Simulation summary

Formula, Functional, Remark, Result
bilayer with ZrS3 on top of GaSe, HSE06 with r2SCAN's spin-orbit shift, -, theoretical band gap of GaSe 2.983 eV; theoretical band gap of ZrS3 2.013 eV
bilayer with Sb2Te3 on top of SnS2, HSE06 with r2SCAN's spin-orbit shift, "unreliable, as it has next to no gap", theoretical band gap of SnS2 2.457 eV; theoretical band gap of Sb2Te3 0.718 eV
MoSeTe on MoSe2, HSE06 with r2SCAN's spin-orbit shift, -, theoretical band gap of MoSe2 1.795 eV; theoretical band gap of MoSeTe 1.592 eV
bilayer with Mo0.25W0.75Te2 on top of MoSi2N4, HSE06 with r2SCAN's spin-orbit shift, -, theoretical band gap of MoSi2N4 2.40 eV; theoretical band gap of Mo0.25W0.75Te2 1.22 eV
WSe2 on MoO3, HSE06 with r2SCAN's spin-orbit shift, "unreliable, as it has next to no gap", theoretical band gap of MoO3 3.04 eV
bilayer with Mo0.5W0.5Te2 on top of MoTe2, HSE06 with r2SCAN's spin-orbit shift, -, theoretical band gap of MoTe2 1.367 eV; theoretical band gap of Mo0.5W0.5Te2 1.286 eV
bilayer with PtTeSe on top of Mo0.25W0.75Te2, HSE06 with r2SCAN's spin-orbit shift, -, theoretical band gap of Mo0.25W0.75Te2 1.22 eV; theoretical band gap of PtTeSe 1.13 eV
bilayer with PtSe2 on top of WTeS, HSE06 with r2SCAN's spin-orbit shift, -, theoretical band gap of WTeS 1.649 eV; theoretical band gap of PtSe2 1.741 eV